Simulation summary

orthorhombic SrTiO3 (Amm2); DFT-LDA (remark: doubtful); volume of the unit cell (10 atoms): 115.4 Å³